Simulation summary

r2SCAN run on Mg₅Zn₆Al (#71) finished: nearest-neighbour Zn–Al distance = 2.68 Å, nearest-neighbour Mg–Zn distance = 2.77 Å
r2SCAN run on Ba₂ScHO₃ (#129) finished: nearest-neighbour Sc–O distance = 2.00 Å, nearest-neighbour Sc–H distance = 2.57 Å, nearest-neighbour Ba–O distance = 2.64 Å
r²SCAN+rVV10 run on K₃FeSe₃ (#14) finished: nearest-neighbour Fe–Se distance = 2.37 Å, nearest-neighbour K–Se distance = 3.18 Å
r2SCAN run on Pr₂Fe₂O₃Se₂ (#139) finished: nearest-neighbour Fe–O distance = 2.02 Å, nearest-neighbour Pr–O distance = 2.36 Å, nearest-neighbour Fe–Se distance = 2.71 Å
r2SCAN run on SmMoO₄F (#14) finished: nearest-neighbour Mo–O distance = 1.73 Å, nearest-neighbour Sm–F distance = 2.27 Å
r2SCAN run on ScRuRhIn (F-43m) finished: nearest-neighbour Ru–In distance = 2.77 Å, nearest-neighbour Sc–Rh distance = 2.77 Å, nearest-neighbour Sc–Ru distance = 2.77 Å
r2SCAN run on Bi3CmO6 (R3) finished: nearest-neighbour Bi–O distance = 2.18 Å, nearest-neighbour distance d(Cm–O) = 2.33 Å
r2SCAN run on beta-barium dihydroxide finished: nearest-neighbour O–H distance = 0.97 Å, nearest-neighbour Ba–O distance = 2.64 Å